Ti₇MoN₈ (Fm3̄m, No. 225), (110) facet, outermost layer half a layer of Ti₄N₄, subsurface Ti₃MoN₄; r2SCAN; E_surf: 2.7 J/m^2